tetragonal PdCoFe2 (space group No. 139) was studied in DFT-PBEsol, where its cell volume V (Z = 2) equals 96.16 Å³.
Within DFT-r2SCAN, FePd2Se2 (space group Ibam) is found to have a cell volume V of 333.6 Å³, a number of atoms in the cell of 20 and a volume per atom of 16.68 Å³.
Within PET-MAD-S 1.6 (machine-learned potential), HfMoN2 (space group P-6m2) is found to have a cell volume V (4 atoms) of 42.41 Å³.
orthorhombic Ni7PtCoFe3 (space group No. 25) was studied in PET-OMat-S (machine-learned potential), where its cell volume V equals 137.8 Å³ and its number of formula units Z equals 1.
rhombohedral InNb2C (space group No. 166) was studied in DFT-r2SCAN, where its cell volume V (hexagonal axes) equals 191.4 Å³ and its number of formula units Z equals 3.
Within r²SCAN+SOC, HfBe2 (space group P6/mmm) is found to have a cell volume V of 39.10 Å³ and a number of atoms in the cell of 3.
Within DFT-PBEsol, ZrTi3Si4 (space group Cm) is found to have a cell volume V of 244.4 Å³ and a number of formula units Z of 2.
Within DFT-r2SCAN, orthorhombic Sn2Cu2InAg3 (space group No. 38) is found to have a cell volume V of 297.1 Å³ and a number of atoms in the cell of 16.
Within DFT-r2SCAN, hexagonal GaV2N (space group No. 194) is found to have a cell volume V of 93.28 Å³ and a number of atoms in the cell of 8.
Within SevenNet-0 (machine-learned potential), BaCuBiAs (space group P4/nmm) is found to have a cell volume V of 226.5 Å³, a number of formula units Z of 2 and a volume per atom of 28.31 Å³.
Within DFT-PBE, orthorhombic CdCs2Te2 (space group No. 36) is found to have a cell volume V of 931.2 Å³, a number of formula units Z of 4 and a volume per atom of 46.56 Å³.
Within r²SCAN+rVV10, rhombohedral Bi2Sb2Te3 (space group No. 166) is found to have a cell volume V (hexagonal axes) of 701.2 Å³ and a number of formula units Z of 3.
Within CAM-B3LYP, tetragonal Zn2Hg2CdSe5 (space group No. 119) is found to have a cell volume V of 535.9 Å³ and a number of atoms in the cell of 20.
tetragonal Al3Cu2Co2 (space group No. 107) was studied in DFT-HSE06 (remark: doubtful), where its cell volume V equals 175.6 Å³, its number of formula units Z equals 2 and its volume per atom equals 12.54 Å³.
rhombohedral GaCaCl3 (space group No. 148) was studied in vdW-DF3-opt2, where its cell volume V (hexagonal axes, 30 atoms) equals 863.1 Å³ and its volume per atom equals 28.77 Å³.
Within SCAN+rVV10, rhombohedral KN3 (space group No. 166) is found to have a cell volume V (hexagonal axes) of 234.3 Å³ and a number of formula units Z of 3.
Within DFT-r2SCAN, tetragonal GaZn2CaSi (space group No. 107) is found to have a cell volume V (Z = 2) of 181.9 Å³ and a volume per atom of 18.19 Å³.
Within PET-OMat-S (machine-learned potential), tetragonal Ni2BaAs2 is found to have a cell volume V of 203.2 Å³ and a number of formula units Z of 2.
Within DFT-r2SCAN, tetragonal Y4Ge2N (space group No. 139) is found to have a cell volume V of 319.5 Å³, a number of atoms in the cell of 14 and a volume per atom of 22.82 Å³.
hexagonal Zn2Pd3Ca (space group No. 191) was studied in DFT-r2SCAN, where its cell volume V (6 atoms) equals 105.8 Å³.
monoclinic Ga2Li2SeS3 (space group No. 5) was studied in DFT-PBEsol, where its cell volume V equals 327.7 Å³ and its number of formula units Z equals 2.
SrB4O7 (space group Pmn21) was studied in DFT-PBEsol, where its cell volume V (24 atoms) equals 200.6 Å³.
Within DFT-r2SCAN, tetragonal Mn3MoV4 (space group No. 123) is found to have a cell volume V of 108.4 Å³, a number of formula units Z of 1 and a volume per atom of 13.55 Å³.
Within DFT-r2SCAN, tetragonal PtY5Se4 (space group No. 139) is found to have a cell volume V of 484.5 Å³ and a number of formula units Z of 2.
Within DFT-r2SCAN, rhombohedral CuPt2La (space group No. 166) is found to have a cell volume V (hexagonal axes) of 661.3 Å³ and a number of formula units Z of 9.
Within r²SCAN+rVV10, trigonal ZnSnTe2 (space group No. 156) is found to have a cell volume V of 265.7 Å³ and a number of atoms in the cell of 8.
rhombohedral Zn2Cd5S7 (space group No. 160) was studied in PET-OMat-S (machine-learned potential), where its cell volume V (hexagonal axes, 42 atoms) equals 1025 Å³.
hexagonal AgYAs (space group No. 194) was studied in TPSS, where its cell volume V (Z = 2) equals 125.6 Å³.
Within r²SCAN+rVV10, tetragonal Al5Ru2Ta (space group No. 139) is found to have a cell volume V (Z = 2) of 235.6 Å³.
ScAg4 (space group I4/m) was studied in PET-OMAD-S (machine-learned potential), where its cell volume V equals 171.5 Å³, its number of atoms in the cell equals 10 and its volume per atom equals 17.15 Å³.
monoclinic ZnCd2Mg2S5 (space group No. 8) was studied in DFT-r2SCAN, where its cell volume V equals 460.5 Å³ and its number of formula units Z equals 2.
orthorhombic Ni12LaB6 (space group No. 36) was studied in BEEF-vdW, where its cell volume V equals 801.8 Å³ and its number of formula units Z equals 4.